Computed values

BaCaRh4 (F-43m) | r²SCAN | wavelength of the dip in R(λ): 400 nm | reflectivity at the bottom of the spectral dip: 43 %